SrZn2Si2 [Imm2]
functional: DFT (PBE)
volume of the conventional unit cell: 195.8 Å³
number of formula units Z: 2

Y6Sb3PSe2 [C2/m, No. 12]
functional: r2SCAN+rVV10
volume of the conventional unit cell: 632.6 Å³
number of formula units Z: 2

CaLaSn2O6 [R32, No. 155]
functional: MACE-MPA-0 (machine-learned potential)
volume of the conventional unit cell (hexagonal axes): 417.6 Å³
number of formula units Z: 3

Ti3VC2P2 [P3m1, No. 156]
functional: PET-MAD-S 1.6 (machine-learned potential)
volume of the conventional unit cell: 97.01 Å³
number of atoms in the cell: 8

Ba2InSn [P2_1/m, No. 11]
functional: r2SCAN meta-GGA
volume of the conventional unit cell (8 atoms): 327.5 Å³
volume per atom: 40.94 Å³

Rb2KYCl6 [P2_1/c, No. 14]
functional: r2SCAN+rVV10
volume of the conventional unit cell: 635.4 Å³
number of formula units Z: 2
volume per atom: 31.77 Å³

Mg6Zn7 [R-3m, No. 166]
functional: r2SCAN meta-GGA
volume of the conventional unit cell (hexagonal axes): 670.0 Å³
number of atoms in the cell: 39

ordered Hf0.5Ti0.5Si [Cmmm, No. 65]
functional: DFT (PBE)
volume of the conventional unit cell (8 atoms): 129.1 Å³

YNiZn3 [P2_1/m, No. 11]
functional: r2SCAN meta-GGA
volume of the conventional unit cell: 167.1 Å³
number of atoms in the cell: 10

Zn2SSe [Ima2]
functional: MACE-MPA-0 (machine-learned potential)
volume of the conventional unit cell: 702.3 Å³
number of formula units Z: 8
volume per atom: 21.95 Å³

Tl2Ba3SrCu2HgO10 [I4mm, No. 107]
functional: r2SCAN meta-GGA
volume of the conventional unit cell: 627.8 Å³
number of formula units Z: 2

BiGaTeO6 [P-31c, No. 163]
functional: r2SCAN meta-GGA
volume of the conventional unit cell: 231.3 Å³
number of atoms in the cell: 18

CuTi2Te4 [C2/m, No. 12]
functional: vdW-DF-C09
volume of the conventional unit cell: 330.2 Å³
number of atoms in the cell: 14

MgZnTe2 [P-4m2, No. 115]
functional: HSEsol
volume of the conventional unit cell: 243.4 Å³
number of formula units Z: 2
volume per atom: 30.42 Å³

NiMn [P-6m2]
functional: DFT (PBEsol)
remark: doubtful
volume of the conventional unit cell: 20.54 Å³
number of atoms in the cell: 2
volume per atom: 10.27 Å³

Ba3Co10O17 [R-3m, No. 166]
functional: r2SCAN meta-GGA
volume of the conventional unit cell (hexagonal axes): 995.4 Å³
number of formula units Z: 3
volume per atom: 11.06 Å³

ruthenium diboride (RuB2) [Pmmn, No. 59]
functional: MACE-MPA-0 (machine-learned potential)
volume of the conventional unit cell: 53.33 Å³
number of formula units Z: 2

antiperovskite K3OI
functional: DFT-LDA
volume of the conventional unit cell: 136.1 Å³
number of atoms in the cell: 5
volume per atom: 27.21 Å³

Zn4ZrGeSi2N8 [P1, No. 1]
functional: PET-OMat-S (machine-learned potential)
volume of the conventional unit cell (Z = 1): 186.8 Å³

K3AgSe2O8 [P-3m1, No. 164]
functional: PET-OMat-S (machine-learned potential)
volume of the conventional unit cell (14 atoms): 242.0 Å³

Sn2GeSiO8 [Cmm2]
functional: DFT (PBEsol)
volume of the conventional unit cell: 248.0 Å³
number of atoms in the cell: 24
volume per atom: 10.33 Å³

TmRu2Al [Fm-3m]
functional: DFT (PBEsol)
volume of the conventional unit cell (Z = 4): 247.4 Å³
volume per atom: 15.46 Å³

RuPdAs [F-43m, No. 216]
functional: optB86b-vdW
volume of the conventional unit cell (Z = 4): 191.3 Å³

MnP-type molybdenum monoarsenide [Pnma, No. 62]
functional: HSE06 hybrid DFT
volume of the conventional unit cell (8 atoms): 127.0 Å³

zinc-blende InAs [F-43m]
functional: DFT (PBE)
volume of the conventional unit cell (Z = 4): 236.8 Å³

Sn6PAs3 [R-3m]
functional: PBE+D3(BJ)
volume of the conventional unit cell (hexagonal axes, 30 atoms): 903.4 Å³

W2S3Se [Cm]
functional: rev-vdW-DF2
volume of the conventional unit cell: 223.9 Å³
number of formula units Z: 2
volume per atom: 18.66 Å³

spinel Sn3N4 [Fd-3m]
functional: r2SCAN, at 300 K with vibrations
volume of the conventional unit cell: 744.8 Å³
number of atoms in the cell: 56
volume per atom: 13.30 Å³

BaPdSiGe2 [Fmm2, No. 42]
functional: DFT (PBEsol)
volume of the conventional unit cell (20 atoms): 408.6 Å³
volume per atom: 20.43 Å³

HfCu4Pt [F-43m, No. 216]
functional: r2SCAN meta-GGA
volume of the conventional unit cell: 317.8 Å³
number of atoms in the cell: 24

MnCu5As [P4/mmm]
functional: DFT (PBEsol)
volume of the conventional unit cell: 92.84 Å³
number of atoms in the cell: 7

NbRh2Al3 [P4/mmm, No. 123]
functional: DFT-LDA
volume of the conventional unit cell (6 atoms): 83.89 Å³